First-principles data

Crystal; Symmetry; Method; Remark; Result
PbCl2F2; I4/mmm; r²SCAN+rVV10; -; volume of the unit cell (10 atoms) 258.7 Å³
cubic TiAgCo4; F-43m; DFT (PBEsol); doubtful; "cell volume 292.2 Å³; number of atoms in the cell 24"
tetragonal Na2TeO4; I4/mmm; DFT (r2SCAN); -; volume of the unit cell (Z = 2) 179.9 Å³
PdIr3GeSi; Pmma; DFT (r2SCAN); -; unit-cell volume (12 atoms) 171.8 Å³
monoclinic Si6CSn2Ge3; C2; DFT (PBEsol); -; unit-cell volume (24 atoms) 491.2 Å³
tetragonal PrB2C2; I4/mcm; DFT (r2SCAN); -; cell volume (Z = 4) 226.4 Å³
orthorhombic Nb3VO8; Pmmm; DFT (r2SCAN); -; "volume of the unit cell 138.3 Å³; number of formula units Z 1"
cubic RuAl3; Pm-3n; rVV10; -; "cell volume (Z = 2) 119.0 Å³; volume per atom 14.88 Å³"
LuAgO; P4/nmm; MACE-MPA-0 (machine-learned potential); -; "unit cell volume (6 atoms) 104.7 Å³; volume per atom 17.45 Å³"
hexagonal Li6AsBi; P-6m2; DFT (PBEsol); -; "cell volume 145.0 Å³; number of atoms in the cell 8"
D022 TaGa3; -; DFT (PBE); -; "unit-cell volume 128.5 Å³; number of atoms in the cell 8"
delafossite YbAgO2; -; DFT (r2SCAN); -; "volume of the unit cell (hexagonal axes) 189.5 Å³; number of formula units Z 3"
AgGaTe2; R3m; HSE06+D3; -; "unit cell volume (hexagonal axes) 315.6 Å³; number of formula units Z 3; volume per atom 26.30 Å³"
KAlPH; P63mc; PET-OMat-S (machine-learned potential); -; "unit cell volume 165.4 Å³; number of formula units Z 2; volume per atom 20.67 Å³"
cubic Si3GeC4; P-43m; DFT (PBE); -; unit-cell volume (8 atoms) 87.22 Å³
orthorhombic HfZr3O8; C222; DFT (r2SCAN); -; "cell volume V (24 atoms) 341.8 Å³; volume per atom 14.24 Å³"